formula	symmetry	functional	N(EF) with SOC [per eV per atom]
Ir2Ga	Cmc21	r²SCAN	0.69